Computed values

## sulvanite Cu3NbS4 in P-43m, interstitial H, in the growth that favours it most
r2SCAN with HSE06 band edges results
formation energy (charge +1, Fermi level at VBM): 0.66 eV
formation energy (charge 0, Fermi level at VBM): 2.21 eV
formation energy (charge -1, Fermi level at VBM): 3.96 eV

## K3V5O14 in P-1, triclinic
HSE results
calculated smallest direct gap: 3.69 eV

## BiRuO4 in P21/c
r2SCAN shifted to the HSE06 gap results
refractive index n_b at 589 nm: 3.75
refractive index at 589 nm in a direction 11° from the a axis: 3.28
refractive index n for 589 nm light polarised at 23° to the c axis: 4.01

## BaAuIn in P-6m2, hexagonal
r²SCAN results
average Ba Bader charge: 1.28 e
average Au Bader charge: -1.12 e
average In Bader charge: -0.16 e

## CaMn3V4O12 in C2/m, monoclinic
r2SCAN+U results
net spin moment: 0.95 Bohr magnetons per atom

## LiZn4InN4 in C2, monoclinic
HSE results
calculated band gap: 0.74 eV

## Ba3ZnPtO6 in R-3c, rhombohedral, N-on-O substitution (N(O))
r2SCAN with HSE06 band edges results
no-phonon line energy for electron trapping by the defect in charge state 0: 2.43 eV

## CrRh4 in I4/m
r²SCAN results
a: 5.987 Å
lattice parameter c: 3.805 Å
crystal density: 11.29 g/cm^3
mean nearest-neighbour (NN) spacing: 2.668 Å

## Li2W2O7 in P-1, Fe on Li's site, site 2i at 0.14 0.5 0.77
r2SCAN with HSE06 band edges results
remark: further charges may be stable
unpaired electron number in the q = +3 state: 4
unpaired electron number in the q = +2 state: 5
unpaired electron number in the q = +1 state: 4
unpaired electron number in the q = 0 state: 3

## C6H4F2 in P2_1/c, monoclinic
r2SCAN+rVV10 results
calculated smallest direct gap: 4.29 eV

## Te2Se in R3m
HSE06 with spin–orbit coupling results
intrinsic σ/τ at 300 K: 0.00071 ×10¹⁸ per Ω m s
intrinsic σ/τ at 600 K: 0.13 ×10¹⁸ per Ω m s
intrinsic σ/τ at 900 K: 0.99 ×10¹⁸ per Ω m s

## Ag3BO3 in R-3c, rhombohedral, Ge-on-B substitution (Ge(B)), atomic chemical potentials pinned by the products of host decomposition
r2SCAN with HSE06 band edges results
E_form (E_F at midgap): 2.64 eV

## Hf2GeAs3 in P-4m2, tetragonal
SCAN results
volume per atom: 18.3 Å³/atom

## Li4ZrS4 in I-42m, tetragonal
HSE results
calculated band gap: 3.95 eV

## SrGa5Sb3 in P-43m, cubic
r2SCAN+rVV10 results
shear modulus: 32 GPa
E: 78 GPa

## ZrFeNi in Imma, orthorhombic
r²SCAN results
volume per atom: 14.4 Å³/atom